Simulation summary

* CaMg4Pd (Cmcm, no. 63): GGA-PBEsol density 3.02 g/cm³, states at Fermi level 0.41 per eV per atom